When Nb2V2PdIn (Cmm2) is calculated with SevenNet-l3i5 (machine-learned potential) (remark: doubtful: it relaxed to a cell whose proportions differ from the given one's by over 8%), the unit cell volume (24 atoms) is 400.0 Å³.